Calculated properties

| crystal | space group | system | method | remark | result | measured |
|---|---|---|---|---|---|---|
| Sn2(SO4)3 | P-1 | - | r2SCAN meta-GGA | - | ratio of bulk modulus to shear modulus 1.41; longitudinal sound velocity 4.09 km/s; shear-wave speed cs 2.47 km/s; average elastic wave velocity vm 2.73 km/s; Debye temp. 340 K; minimum phonon thermal conductivity 0.88 W/mK | - |
| Ba2Pt4AgIn3 | P-4m2 | - | r2SCAN meta-GGA | - | CIELAB lightness L* 77; redness (a*) 3; CIE b* 7; CIELAB chroma 7 | - |
| sphalerite ZnTe | - | - | HSE06 hybrid DFT | - | computed energy gap 2.1 eV | band gap 2.3 eV (zincblende) |
| Sr2CrOsO6 | R-3 | - | r²SCAN+U shifted to the HSE06 gap | - | refractive index at 589 nm (E ⊥ c) 2.49; nc(589 nm) 2.48 | - |
| Fe3Cu2Au3 | P4/mmm | - | r2SCAN meta-GGA | the magnetic order is undecided | magnetic moment 0.0 μ_B/atom | - |
| wurtzite GaN | P6_3mc | Ga-site Ca adjacent to Ga-site Li (Ca_Ga–Li_Ga) | HSE06 hybrid DFT | - | complex binding energy (positive means attraction) for Ca_Ga^1- + Li_Ga^1- -> (Ca_Ga–Li_Ga)^2- 0.06 eV; complex binding energy (positive means attraction) for Ca_Ga^1- + Li_Ga^2- -> (Ca_Ga–Li_Ga)^3- -0.94 eV | - |
| BaNiInO4 | Cc | - | r²SCAN+U | - | computed Eg (direct) 0.93 eV | - |
| Sc2PdPt9 | P4/mmm | - | r2SCAN meta-GGA | - | imaginary part of the interband dielectric function at 0.5 eV 97; imaginary part of the interband dielectric function at 0.75 eV 65; imaginary part of the interband dielectric function at 1 eV 43; imaginary part of the interband dielectric function at 1.25 eV 36; imaginary part of the interband dielectric function at 1.5 eV 31; imaginary part of the interband dielectric function at 2 eV 25 | - |
| CsSr2Nb3O10 | P4/mmm | - | r²SCAN shifted to the HSE06 gap | - | refractive index at 589 nm (E ⊥ c) 2.08; nc(589 nm) 2.12 | - |
| Y2AlSi | Amm2 | - | MS1 | - | near-Fermi-level density of states (DOS, window half-width ≈ 0.2 eV) 0.627 states/eV per atom; mean Fermi speed 3.337 10⁵ m/s | - |
| KNa2AlP2 | Ibam | - | r²SCAN+rVV10 | - | effective mass of electrons 0.30 m_e | - |
| HfV5 | Cmmm | - | MACE-MPA-0 (machine-learned potential) | - | ΔHf 0.1 eV per atom | - |
| SbBO3 | P-1 | - | r²SCAN+rVV10 | - | hole effective mass at 11° from [11−1] 0.51 m_e; hole eff. mass (10° from bc-plane normal) 1.2 m_e; hole effective mass at 15° from [101] 2.2 m_e | - |
| Sn3Te4 | C2/m | - | r²SCAN+rVV10 | - | elastic stiffness constant C44 6.9 GPa; elastic stiffness constant C55 6.1 GPa; elastic stiffness constant C66 17.3 GPa; elastic stiffness constant C15 -3.7 GPa; elastic stiffness constant C25 5.1 GPa; elastic stiffness constant C35 0.5 GPa | - |
| Hf6IrSb2 | P-62m | - | r2SCAN meta-GGA | - | ΔHf -0.7 eV per atom | - |
| Zr2Ag | Cmcm | - | r2SCAN meta-GGA | - | reflectivity for light of wavelength 450 nm 55 %; reflectivity for light of wavelength 550 nm 57 %; reflectivity for light of wavelength 633 nm 62 %; reflectivity for light of wavelength 650 nm 62 % | - |
| KNaCdSe2 | I-4m2 | - | SCAN+rVV10 | - | effective mass of electrons 0.19 m_e | - |
| Nb2Ru3Al | P4/mmm | - | r2SCAN meta-GGA | - | bulk modulus 241 GPa | - |
| HfCo3Al2 | P4/mmm | - | r2SCAN meta-GGA | - | near-Fermi-level density of states (DOS, window half-width ≈ 0.2 eV) 0.484 states/eV per atom | - |
| KCrO3Cl | P2_1/c | - | r2SCAN meta-GGA | - | mean atoms-in-molecules (AIM) charge on K 0.90 e; mean atoms-in-molecules (AIM) charge on Cr 2.10 e; mean atoms-in-molecules (AIM) charge on Cl -0.52 e; mean atoms-in-molecules (AIM) charge on O -0.83 e | - |
| tetragonal Nd2O2Te (103) deposited on cubic CdSe (110) | - | - | r²SCAN+rVV10 with HSE06 band edges | 4f levels left out | valence band offset Ev(film) − Ev(substrate) 0.697 eV; conduction band offset Ec(film) − Ec(substrate) 1.48 eV | - |
| F-43m SiC(111)A on P63/mmc Sc2O2S(0001), fit 2 | - | - | r²SCAN+rVV10 with HSE06 band edges | - | valence band offset Ev(film) − Ev(substrate) 0.769 eV; conduction band offset Ec(film) − Ec(substrate) -0.250 eV | - |
| Zr3InC2 | P63/mmc | - | r2SCAN meta-GGA | - | bare Drude plasma energy 3.56 eV; smallest principal value of unscreened ħω_p 1.87 eV; lowest plasmon frequency 15.96 eV; solar-weighted absorptance of an optically thick sample 49 %; VLT (10 nm film) 26 %; spectral extent of optical hyperbolicity 0.00 eV | - |
| (111)-oriented Li2Cd3GeTe3Se2S surface | P1 | - | r²SCAN+rVV10 | may be polar | surface energy γ 0.4 J m⁻² | - |